Calculated properties

According to DFT-r2SCAN, CdZnSb2 (space group P21/c) (temperature: 300) has a lattice contribution to the thermal conductivity at 300 K, maximized over direction (Boltzmann equation, r2SCAN functional) of 1.24 W/m·K, an isotopically pure average lattice thermal conductivity at 300 K (r2SCAN, BTE) of 1.13 W/m·K, a proportion of heat-carrying phonon scattering due to four-phonon interactions in an r2SCAN BTE calculation at 300 K of 16.9 %, a r2SCAN BTE mean free path Λ50 at 50% thermal conductivity accumulation at 300 K of 67.6 nm, a phononic thermal conductivity κph parallel to the crystallographic a axis at 300 K from the BTE at the r2SCAN level of 1.02 W/m·K and a lattice thermal conductivity along the b axis at 300 K (BTE, r2SCAN) of 1.13 W/m·K.

At the DFT-r2SCAN level, ZnInAl2As3Se (space group Pm) (temperature: 300) shows a lattice contribution to the thermal conductivity at 300 K, maximized over direction (Boltzmann equation, r2SCAN functional) of 13.36 W/m·K, an isotopically pure average lattice thermal conductivity at 300 K (r2SCAN, BTE) of 11.66 W/m·K, a proportion of heat-carrying phonon scattering due to four-phonon interactions in an r2SCAN BTE calculation at 300 K of 9.3 %, a r2SCAN BTE mean free path Λ50 at 50% thermal conductivity accumulation at 300 K of 196.5 nm, a phononic thermal conductivity κph parallel to the crystallographic a axis at 300 K from the BTE at the r2SCAN level of 10.97 W/m·K and a lattice thermal conductivity along the b axis at 300 K (BTE, r2SCAN) of 13.36 W/m·K.